Simulation summary

Sc2S3 [Fddd] / r2SCAN / V/N: 21.4 A^3/atom